crystal  space group  theory  result
anatase-type ZrO2  I4_1/amd, no. 141  RPBE  volume of the conventional unit cell 176.9 Å³; number of formula units Z 4; volume per atom 14.74 Å³
FeTe  P63/mmc  AM05  volume of the conventional unit cell (4 atoms) 68.48 Å³; volume per atom 17.12 Å³